Calculated properties

According to PBEsol+DMFT, tetragonal Cs3NiO2 (P42/mnm, #136) has a largest lasting moment of a d shell in the paramagnet of 1.041 μB and a largest instantaneous moment of a d shell of 1.198 μB. According to PBEsol+DMFT, Ta3Nb2CN4 (P3m1) has a largest lasting moment of a d shell in the paramagnet of 0.106 μB, a largest instantaneous moment of a d shell of 1.623 μB and a mass enhancement of the quasiparticles of 1.035. According to PBEsol+DMFT, monoclinic Au2MnRhS4 (P2, #3) (superlattice period 1 + 1) has a largest lasting moment of a d shell in the paramagnet of 2.347 μB and a largest instantaneous moment of a d shell of 2.716 μB. According to PBEsol+DMFT, a (0001) film of Mn2Ga2Sn (about 15 Å thick (on the ordered crystal's own axes)) has a largest lasting moment of a d shell in the paramagnet of 2.818 μB and a largest instantaneous moment of a d shell of 3.141 μB. At the PBEsol+DMFT level, rhombohedral Fe6IrGa (R-3m, #166) shows a largest lasting moment of a d shell in the paramagnet of 2.092 μB and a largest instantaneous moment of a d shell of 2.500 μB. At the PBEsol+DMFT level, rhombohedral Ti2Ru3Bi2 (R3m, #160) shows a largest lasting moment of a d shell in the paramagnet of 0.045 μB and a largest instantaneous moment of a d shell of 1.573 μB. At the PBEsol+DMFT level, ferroelectric LiNbO3 (biaxially strained by +1% in the (0001) plane) shows a largest lasting moment of a d shell in the paramagnet of 0.047 μB and a largest instantaneous moment of a d shell of 1.360 μB. At the PBEsol+DMFT level, monoclinic Cr2MnZnF8 (C2/m, #12) (remark: not the ground state) shows a largest lasting moment of a d shell in the paramagnet of 4.925 μB and a largest instantaneous moment of a d shell of 4.932 μB. At the PBEsol+DMFT level, Zr3Pd2Ni2Bi2Sb2 (Pm) shows a largest lasting moment of a d shell in the paramagnet of 0.047 μB, a largest instantaneous moment of a d shell of 0.976 μB and a mass enhancement of the quasiparticles of 1.078. At the PBEsol+DMFT level, infinite-layer LaNiO2 (+1.6% axial strain in the [001] direction) shows a largest lasting moment of a d shell in the paramagnet of 0.794 μB and a largest instantaneous moment of a d shell of 1.085 μB. According to PBEsol+DMFT, LiNbRhGa (F-43m) has a largest lasting moment of a d shell in the paramagnet of 0.034 μB and a largest instantaneous moment of a d shell of 1.742 μB. According to PBEsol+DMFT, a (10-10)-oriented surface of hexagonal MgNi2In (P63/mmc, #194) (d_slab = 3.7 Å) has a largest lasting moment of a d shell in the paramagnet of 0.186 μB, a largest instantaneous moment of a d shell of 0.936 μB and a mass enhancement of the quasiparticles of 1.607. According to PBEsol+DMFT, cubic YNi4Cd (F-43m, #216) has a largest lasting moment of a d shell in the paramagnet of 0.113 μB, a largest instantaneous moment of a d shell of 0.997 μB and a mass enhancement of the quasiparticles of 1.625. According to PBEsol+DMFT, monoclinic CdV2Te4 (C2/m, #12) has a largest lasting moment of a d shell in the paramagnet of 2.321 μB and a largest instantaneous moment of a d shell of 2.739 μB. At the PBEsol+DMFT level, tetragonal Fe2PtPdSi2 (P4mm, #99) shows a largest lasting moment of a d shell in the paramagnet of 1.364 μB, a largest instantaneous moment of a d shell of 2.061 μB and a mass enhancement of the quasiparticles of 2.983. At the PBEsol+DMFT level, a (100) film of CoZnSn (about 10 Å thick (on the ordered crystal's own axes), with Mn for the outermost Co) shows a largest lasting moment of a d shell in the paramagnet of 3.190 μB and a largest instantaneous moment of a d shell of 3.380 μB.